Simulation summary

We ran PBEsol on Cu (ε_biax = +1.5% in the (001) plane) and found that its in-plane ρλ product is 6.535 10⁻¹⁶ Ω m², its (ρλ)_c is 6.629 10⁻¹⁶ Ω m², its E_strain is 1.440 meV atom⁻¹ and its ⟨σ∥⟩ (tension positive) is 1.542 GPa.